First-principles data

DFT (r2SCAN) gives the (110) cubic Zn16S15Br surface (I-43m) (another cut) a surface energy of 0.52 J/m2.

DFT-PBEsol gives tetragonal W2Mo (I4/mmm) a lattice constant a of 3.145 Å, a lattice constant c of 9.448 Å, a density of 16.48 g/cm³ and a mean distance to the nearest neighbour of 2.724 Å.

DFT (r2SCAN) predicts that orthorhombic Sr5CuF12 (Amm2) has a density of 4.53 g/cm³, an energy above competing phases of 42 meV/atom and a cohesive energy of 5.10 eV/atom.

DFT (r2SCAN) gives antiperovskite Ce3InN a density of 7.33 g/cm³, an energy above competing phases of -79 meV/atom, a cohesive energy of 4.83 eV/atom and a states at Fermi level of 0.85 per eV per atom.